When electrons in HoOCl (P4/nmm) is calculated with r2SCAN+SOC, the Seebeck coefficient at 600 K and a carrier concentration of 1e+18 cm⁻³ is -617 uV/K, the Seebeck coefficient at 600 K and a carrier concentration of 1e+19 cm⁻³ is -420 uV/K, the Seebeck coefficient at 600 K and a carrier concentration of 1e+20 cm⁻³ is -233 uV/K and the Seebeck coefficient at 600 K and a carrier concentration of 1e+21 cm⁻³ is -124 uV/K. We ran r2SCAN+SOC on p-type carriers in MgAl2Te4 (I-4) and found that its Seebeck coefficient at 600 K and a carrier concentration of 1e+18 cm⁻³ is 649 uV/K, its Seebeck coefficient at 600 K and a carrier concentration of 1e+19 cm⁻³ is 451 uV/K, its Seebeck coefficient at 600 K and a carrier concentration of 1e+20 cm⁻³ is 258 uV/K and its Seebeck coefficient at 600 K and a carrier concentration of 1e+21 cm⁻³ is 102 uV/K.